Simulation summary

formula & symmetry & method & result \\
\hline
Al1 Au4 Mg2 Zn1 & R$\bar{3}$m & DFT-r2SCAN & unit-cell volume (hexagonal axes) 397.2 Å³; number of formula units Z 3 \\
Bi1 La2 O2 P1 Pd2 & P4mm & DFT-HSE06 & cell volume V 157.1 Å³; number of formula units Z 1 \\
MoSi2-type Au$_{2}$Al & - & DFT-HSE06 & unit cell volume 98.35 Å³; number of formula units Z 2 \\
Cl6 Cs2 Cu1 H1 & I4/mmm & r2SCAN+rVV10 & cell volume 522.4 Å³; number of atoms in the cell 20; volume per atom 26.12 Å³ \\
Ba1 Ga4 Mg1 & P6/mmm & DFT-PBEsol & unit cell volume (Z = 1) 135.3 Å³ \\
Ag1 Hf2 Se4 & C2/c & r2SCAN+rVV10 & volume of the unit cell (112 atoms) 2699 Å³ \\
rutile MoO2 & P42/mnm & PET-OMat-S (machine-learned potential) & volume of the unit cell (6 atoms) 71.89 Å³ \\
Er2 I1 O4 Y1 & Cmcm & DFT-PBE & unit-cell volume 567.4 Å³; number of atoms in the cell 32 \\
Bi1 Mg8 Sb15 Sn8 & C2 & HSEsol & volume of the conventional unit cell (Z = 2) 2170 Å³ \\
potassium trimolybdate & C2/c & HSEsol & volume of the unit cell (Z = 4) 970.8 Å³; volume per atom 16.18 Å³ \\
Ba4PoSeI2 & P2/m & r2SCAN+rVV10 & volume of the unit cell (8 atoms) 329.3 Å³ \\
LiLa12Sn2VO24 & R3 & DFT-r2SCAN & cell volume V (hexagonal axes) 2042 Å³; number of atoms in the cell 120; volume per atom 17.02 Å³ \\
La1 P1 Pd1 & P$\bar{6}$m2 & DFT-r2SCAN & volume of the unit cell (Z = 1) 63.53 Å³ \\
Fe3ZnSb8 & P2/m & DFT-r2SCAN & unit cell volume 263.4 Å³; number of formula units Z 1; volume per atom 21.95 Å³ \\
Rh2 Ta1 & Cmcm & DFT-r2SCAN & unit cell volume (12 atoms) 179.8 Å³ \\
Li2UN2 & P-3m1 & DFT-PBEsol & conventional cell volume 56.43 Å³; number of atoms in the cell 5 \\
Ga1 Ge1 Si2 & Cm & LAK & unit cell volume (8 atoms) 162.2 Å³; volume per atom 20.28 Å³ \\
O12 Pb1 Sn1 Sr2 Ti4 & Pmm2 & DFT-r2SCAN & unit-cell volume (Z = 1) 263.2 Å³; volume per atom 13.16 Å³ \\
Cd1 Mg1 S2 & P3m1 & r2SCAN+rVV10 & conventional cell volume 189.7 Å³; number of formula units Z 2 \\
K2 Mg2 S4 Sr1 & C2/m & DFT-PBEsol & unit-cell volume 473.6 Å³; number of atoms in the cell 18 \\
La2 Ni1 S5 Zn1 & Ima2 & r2SCAN+rVV10 & unit cell volume 780.5 Å³; number of atoms in the cell 36 \\
Co4 Ge1 Si1 & P4/mmm & PET-OMat-S (machine-learned potential) & volume of the conventional unit cell 76.91 Å³; number of atoms in the cell 6 \\
RaHg & Cmcm & DFT-r2SCAN & unit cell volume (8 atoms) 330.4 Å³ \\
Cu3SbSe3 & Pnma & rev-vdW-DF2 & conventional cell volume (Z = 4) 577.9 Å³ \\